With r2SCAN+rVV10, we obtain for C₇H₁₄Ag₂N₄S₂ (space group P1̄, triclinic) a cell volume V of 604.4 Å³, a number of formula units Z of 2 and a volume per atom of 10.42 Å³.
Calculations on SnPbGe₂ (space group R3m, rhombohedral) with vdW-DF2 yield a cell volume V (hexagonal axes) of 430.0 Å³ and a number of formula units Z of 3.